Simulation summary

Sr₄NiTaO₈ [Cmmm]; r2SCAN+U; C44: 64.0 GPa; C55: 21.7 GPa; C66: 62.2 GPa
CaBiUO₂ [I4mm]; DFT (r2SCAN); volume magnetization μ0M: 0.22 T; spin polarization ratio at the Fermi level: 35 %
Y6SnGe2Te3 [C2/m]; r2SCAN+rVV10; Re(ε) at 633 nm: 5.9; ε2 at 633 nm: 11
In₂GaTiBr₆ [P-1]; r2SCAN+U+rVV10; density-of-states mass of conduction electrons: 1.9 m_0; conduction-band effective DOS at 300 K: 6.8e+19 cm^-3; energy offset of the next same-spin conduction band: 0.04 eV; energy offset to the CBM of the other spin channel: 0.66 eV; mh*: 1.6 m_0; hole density-of-states effective mass: 1.5 m_0